Calculations on N5 Ti1 Zr4 in No. 166 with DFT-PBEsol yield a volume of the conventional unit cell (hexagonal axes, 30 atoms) of 339.6 Å³ and a volume per atom of 11.32 Å³.
Calculations on Cu2Ga2Se3S in C2 with DFT-r2SCAN yield a cell volume V (16 atoms) of 335.4 Å³ and a volume per atom of 20.96 Å³.
With DFT-r2SCAN, we obtain for Ca1 Hg1 Pb6 in No. 225 a volume of the unit cell of 950.4 Å³ and a number of formula units Z of 4.
With DFT-PBEsol, we obtain for Cu3 Ir2 in No. 166 a conventional cell volume (hexagonal axes, Z = 3) of 190.7 Å³.
Calculations on double perovskite Ba2CoReO6 with DFT-PBE yield a volume of the unit cell of 539.7 Å³ and a number of atoms in the cell of 40.
Calculations on C1 Sn1 Ti3 in No. 221 with DFT (LDA) yield a volume of the unit cell of 72.10 Å³ and a number of formula units Z of 1.
Calculations on Ni1 Pd1 Si2 in No. 31 with DFT-PBE yield a unit-cell volume of 109.7 Å³ and a number of atoms in the cell of 8.
With PET-OMat-S (machine-learned potential), we obtain for Cd3 S2 Se2 Zn1 in No. 160 a conventional cell volume (hexagonal axes, 24 atoms) of 633.6 Å³.
Calculations on Bi1 Sb1 Te4 Tl2 in No. 12 with PET-OMat-S (machine-learned potential) yield a volume of the unit cell of 573.8 Å³ and a number of atoms in the cell of 16.
Calculations on B4 Mo1 Ni2 Ta3 in No. 8 with DFT-r2SCAN yield a volume of the conventional unit cell (20 atoms) of 215.8 Å³.
With HSEsol, we obtain for Bi2 Cs2 In1 Na1 in No. 72 a unit cell volume (24 atoms) of 963.4 Å³ and a volume per atom of 40.14 Å³.
With r2SCAN+rVV10, we obtain for Mg1 O4 Pb3 in No. 123 a cell volume V (Z = 1) of 134.8 Å³ and a volume per atom of 16.85 Å³.
Calculations on stannite Cu2MnSnS4 in I-42m with DFT-PBE yield a conventional cell volume (Z = 2) of 330.9 Å³.
With DFT (LDA), we obtain for rock salt strontium telluride a unit-cell volume (8 atoms) of 279.7 Å³ and a volume per atom of 34.96 Å³.
Calculations on Ba3 P2 S1 Zn1 in No. 123 with PBE+D3(BJ) yield a cell volume of 228.3 Å³, a number of atoms in the cell of 7 and a volume per atom of 32.61 Å³.
Calculations on Ag16 Ca7 Cd1 Te16 in No. 10 with HSEsol yield a unit cell volume of 1057 Å³, a number of formula units Z of 1 and a volume per atom of 26.42 Å³.